Calculated properties

* MgHfZrPd [P4mm]: PET-MAD-S 1.6 (machine-learned potential) elastic constant C44 64.09 GPa, Poisson's ratio (Hill average) 0.284, longitudinal speed of sound in a polycrystal 4.054 km/s, transverse speed of sound in a polycrystal 2.225 km/s, elastic Debye temperature 271.8 K
* Na2LiVBr6 [R3]: HSE06 sizes of the largest moments within atomic spheres (V) 1.85 μB
* GaAlCr2O6 [R3]: r²SCAN+U shear modulus 125 GPa, Young's modulus 319 GPa, Poisson ratio 0.28, density 5.22 g/cm³, hydrostatic bulk modulus 238 GPa, universal anisotropy index 0.02
* MgCd3S3Se [P3m1], +2.4% biaxial strain in the (0001) plane, other dimensions held: PBEsol (remark: without LO-TO splitting) highest zone-center phonon 299 cm-1
* La2InFeO6 [R-3], on the lattice of La2GaFeO6: HSE06 computed band gap 3.30 eV
* β-MoGe2 [I4/mmm], (001) surface, ending in Ge over Mo: r2SCAN work function 4.50 eV
* CaY2S3 [Immm]: r2SCAN states at the Fermi level per eV per atom of its element (Ca 3d) 0.22, states at the Fermi level per eV per atom of its element (Y 4d) 0.74, states at the Fermi level per eV per atom of its element (S 3p) 0.061
* RbNaRu2O8 [P2/c]: r2SCAN volume 16.5 Å³/atom
* HfZr2TiN4(010) surface [C2/m], 4.7 Å film: r²SCAN+D3(BJ) work function 3.16 eV
* beta-Lu2Si2O7: r2SCAN band gap's slope at 300 K (by thermal expansion) -0.07 meV/K, band gap's zero point shift (by thermal expansion) -20 meV, band gap's shift at 300 K (by thermal expansion) -32 meV
* Zr2Pd2InSb [I-42d]: r²SCAN+SOC (remark: The undoped crystal's own electrons and holes change the coefficient by 10 μV/K or more up to 10¹⁹ per cm³ at 600 K and up to 10²⁰ at 900 K, and the second set's often at heavier doping and lower temperature too. Those values, of which some even have their sign reversed, hang on the gap, and on giving electrons and holes the same relaxation time. HSE06 gives these bands a gap of 0.63 eV) undoped Seebeck coefficient (a, 300 K) -252 μV/K, undoped Seebeck coefficient (a, 600 K) -137 μV/K, undoped Seebeck coefficient (a, 900 K) -116 μV/K, undoped Seebeck coefficient (c, 300 K) -430 μV/K, undoped Seebeck coefficient (c, 600 K) -304 μV/K, undoped Seebeck coefficient (c, 900 K) -251 μV/K
* ZnScAlO4 [Imma]: r2SCAN isochoric specific heat at 298 K 0.633 J/(g K)
* Na2BaCuF8 [P-1]: r2SCAN field gradient Vzz (Na) 0.99 ×10²¹ V/m², field gradient's asymmetry (Na) 0.57, quadrupole coupling size (Na) 2.48 MHz, highest NQR line (Na) 1.30 MHz, field gradient Vzz (Ba) -9.67 ×10²¹ V/m², field gradient's asymmetry (Ba) 0.38
* Au2Na5Ag [P-4m2]: r2SCAN bulk modulus 29 GPa
* RbEuAsS3 [P21/c]: r²SCAN+rVV10 mean Bader charge (Rb) 0.82 e, mean Bader charge (Eu) 1.52 e, mean Bader charge (As) 0.72 e, mean Bader charge (S) -1.02 e
* AgZnInTe3 [Cm]: r²SCAN+rVV10 bulk modulus 47 GPa
* LaZnSi [I-4m2]: r2SCAN interband ε2 (3 eV) 13, interband ε2 (5 eV) 8.9
* β-Li3PO4, Cl_O, site 4b at 0.21 0.69 0.4, in the growth that favours it most: r²SCAN with HSE06 band edges formation energy with Fermi level at valence band top (charge +1) -1.62 eV, formation energy with Fermi level at valence band top (charge 0) 3.65 eV, formation energy with Fermi level at valence band top (charge -1) 9.01 eV
* C22H14F2 [P-1]: r²SCAN+SOC valence spin splitting 0.00 meV, valence spin splitting coefficient α 0.00 eV Å, conduction spin splitting 0.00 meV, conduction spin splitting coefficient α 0.00 eV Å
* BaAg2SiO3Se [Cmm2]: HSE06 longest distance from Ba to its first shell of neighbours 2.835 Å
* Al6(C3H8N6)F20·2H2O [P1]: r²SCAN+rVV10 shear modulus 32 GPa, Young's modulus 74 GPa
* RbSr2USe5 [Immm]: r²SCAN+rVV10 nearest neighbours (U–Se) 2.65 Å, nearest neighbours (Sr–Se) 3.03 Å, nearest neighbours (Rb–Se) 3.84 Å
* SnNbO4 [Cm]: r2SCAN formation energy -2.31 eV/atom
* Ba2YIn2Bi4 [C2/m]: r²SCAN+rVV10 (remark: metallic, and in good metals electrons carry most of the heat) bulk over shear modulus 2.54, longitudinal sound speed 2.59 km/s, transverse sound speed 1.32 km/s, mean sound speed 1.47 km/s, Debye temperature 134 K, minimum lattice thermal conductivity 0.27 W/(m K)